Computed values

When Ga replacing Ge in rhombohedral BaB<sub>2</sub>GeO<sub>6</sub> in No. 148 (1 out of 7) is calculated with PET-OMat-S (machine-learned potential), the substitution energy E<sub>sub</sub> is 0.35 eV.
When S replacing O in tetragonal LaNbPO in No. 129 (1 out of 8) is calculated with PBEsol, the substitution energy E<sub>sub</sub> is 4.35 eV.
When Rh substituting for Co in a sheet of CoAlCl6 (1 in 4) is calculated with r2SCAN+rVV10, the substitution energy E<sub>sub</sub> is 0.02 eV.
We ran SG4 on Ta replacing Sr in trigonal SrLaCu<sub>2</sub>As<sub>2</sub> in No. 164 (1 out of 4) (remark: doubtful: it includes the strain energy of another functional's geometry) and found that its substitution energy E<sub>sub</sub> is 4.17 eV.
When Hf substituting for Ti (next to 6 Al and 6 Ti) in TiAl in Pmma (1 in 16) is calculated with HSE06, the substitution energy E<sub>sub</sub> is 0.42 eV.
We ran r²SCAN on Mn substituting for Ti (site 1 of 3) in HfTi3C2N2 in P4mm (1 in 12) and found that its substitution energy E<sub>sub</sub> is 2.95 eV.
When Sr replacing Ba (9-fold site) in BaSi2-type barium digermanide (1 out of 16) is calculated with r2SCAN+D3(BJ), the substitution energy E<sub>sub</sub> is 0.17 eV.
We ran HSE06 on As replacing Si in tetragonal Ir<sub>3</sub>NiSi<sub>2</sub> in No. 115 (1 out of 8) and found that its substitution energy E<sub>sub</sub> is 1.00 eV.
We ran AM05 on Ni replacing Si in Heusler Co<sub>2</sub>FeSi (1 out of 8) (remark: doubtful: it includes the strain energy of another functional's geometry) and found that its substitution energy E<sub>sub</sub> is 1.11 eV.
We ran BEEF-vdW on Pd replacing Ru in tetragonal LaRu<sub>2</sub>Ga<sub>2</sub> in No. 139 (1 out of 10) (remark: doubtful: it includes the strain energy of another functional's geometry) and found that its substitution energy E<sub>sub</sub> is -1.34 eV.
When Se replacing P in tetragonal YNiP<sub>2</sub> in No. 119 (1 out of 18) is calculated with PBEsol, the substitution energy E<sub>sub</sub> is 0.21 eV.
We ran BEEF-vdW on Ta replacing Zr (next to 2 C and 4 N) in triclinic Hf<sub>3</sub>Zr<sub>3</sub>CN<sub>3</sub> in No. 1 (1 out of 9) (remark: doubtful: it includes the strain energy of another functional's geometry) and found that its substitution energy E<sub>sub</sub> is 1.19 eV.
We ran PBEsol on Rb replacing Sr in monoclinic ordered SrZr<sub>0.5</sub>Ti<sub>0.5</sub>O<sub>3</sub> in No. 12 (1 out of 6) and found that its substitution energy E<sub>sub</sub> is 4.78 eV.
When Hf replacing Zr (site 3 of 3) in tetragonal ScZr<sub>5</sub>Ru<sub>4</sub> in No. 123 (1 out of 20) is calculated with r²SCAN, the substitution energy E<sub>sub</sub> is -0.24 eV.
We ran PBEsol on Cu replacing Ni (4-fold site) in orthorhombic Sr<sub>2</sub>PtNi<sub>3</sub>Ge<sub>4</sub> in No. 21 (1 out of 9) and found that its substitution energy E<sub>sub</sub> is 0.32 eV.
When S replacing N in pyrite-type GeN<sub>2</sub> (1 out of 16) is calculated with mBEEF (remark: doubtful: it includes the strain energy of another functional's geometry), the substitution energy E<sub>sub</sub> is 3.94 eV.